Simulation summary

cubic Li4Ag3KS4 (#215)
functional: MACE-MPA-0 (machine-learned potential)
unit-cell volume: 239.2 Å³
number of formula units Z: 1

hexagonal NiFeSb (#189)
functional: HSE
remark: not the ground state
volume of the conventional unit cell (9 atoms): 145.3 Å³

monoclinic Ta2HfTe6 (#12)
functional: r2SCAN+rVV10
unit-cell volume (Z = 6): 1511 Å³
volume per atom: 27.98 Å³

trigonal MoNiCaO6 (#149)
functional: r2SCAN+U
unit-cell volume: 108.2 Å³
number of formula units Z: 1

monoclinic Zn2BaAsP (#14)
functional: r²SCAN
unit-cell volume (20 atoms): 461.4 Å³

Zn2HgS2Se (P3m1)
functional: vdW-DF
volume of the unit cell (6 atoms): 149.8 Å³

monoclinic VNbTa2O10 (#6)
functional: DFT-LDA
unit cell volume (Z = 1): 160.4 Å³
volume per atom: 11.46 Å³

Co8S9Cl60 (C2)
functional: r²SCAN
cell volume V (154 atoms): 3733 Å³
volume per atom: 24.24 Å³

rhombohedral GaAl3InCuSe8 (#160)
functional: SevenNet-0 (machine-learned potential)
unit-cell volume (hexagonal axes): 949.4 Å³
number of atoms in the cell: 42

orthorhombic AuCd2TlTe3 (#63)
functional: r2SCAN+rVV10
unit-cell volume: 872.2 Å³
number of formula units Z: 4

orthorhombic WSnO5 (#26)
functional: GGA-PBEsol
volume of the unit cell (14 atoms): 230.3 Å³

hexagonal AgBaAs (#194)
functional: r²SCAN
unit cell volume: 167.0 Å³
number of formula units Z: 2

rhombohedral CuBaAs2 (#166)
functional: HSE
conventional cell volume (hexagonal axes, 12 atoms): 289.1 Å³
volume per atom: 24.09 Å³

cubic BiCs3F6 (#225)
functional: GGA-PBE
unit cell volume (40 atoms): 1078 Å³

CoSn2Si2 (P1)
functional: r²SCAN
cell volume V (Z = 15): 1643 Å³

CsKSe (F-43m)
functional: PET-OMat-S+D3(BJ) (machine-learned potential)
unit cell volume (Z = 4): 523.1 Å³

orthorhombic C4H6I2N2Zn (#63)
functional: r2SCAN+D3(BJ)
unit cell volume: 1013 Å³
number of formula units Z: 4

orthorhombic CO2 (#62)
functional: rev-vdW-DF2
conventional cell volume (12 atoms): 172.2 Å³

monoclinic PtSnS4 (#10)
functional: rev-vdW-DF2
cell volume V (Z = 1): 125.5 Å³
volume per atom: 20.91 Å³

hexagonal Au2La (#191)
functional: r²SCAN
unit-cell volume (Z = 1): 72.90 Å³

HfIn2Tl (I-4m2)
functional: HISS
unit-cell volume (Z = 2): 179.3 Å³

monoclinic SnGe2Si6C (#8)
functional: GFN1-xTB (tight binding)
unit cell volume (Z = 2): 416.7 Å³
volume per atom: 20.83 Å³

rhombohedral Al2GaIn2Sb5 (#160)
functional: PET-MAD-S 1.6 (machine-learned potential)
unit-cell volume (hexagonal axes): 946.3 Å³
number of formula units Z: 3

monoclinic Bi2Te2Se (#10)
functional: optB88-vdW
unit cell volume: 337.4 Å³
number of formula units Z: 2
volume per atom: 33.74 Å³